According to diffusion Monte Carlo on cohesion (with LDA's fixed nodes, against r2SCAN), tetragonal MgSrBaTeO₆ [P4/nmm, no. 129] has a cohesive energy correction ΔE_coh from diffusion quantum Monte Carlo of -0.23 eV/atom. At the diffusion Monte Carlo on cohesion (with LDA's fixed nodes, against r2SCAN) level, BaSi6ON8 [Imm2] shows a cohesive energy correction ΔE_coh from diffusion quantum Monte Carlo of 0.07 eV/atom. At the diffusion Monte Carlo on cohesion (with LDA's fixed nodes, against r2SCAN) level, orthorhombic Be₂₃Si₅N₂₂ [Pmm2, no. 25] shows a cohesive energy correction ΔE_coh from diffusion quantum Monte Carlo of -0.17 eV/atom. According to diffusion Monte Carlo on cohesion (with LDA's fixed nodes, against r2SCAN+rVV10), AlSiTe [R-3m] has a cohesive energy correction ΔE_coh from diffusion quantum Monte Carlo of -0.09 eV/atom.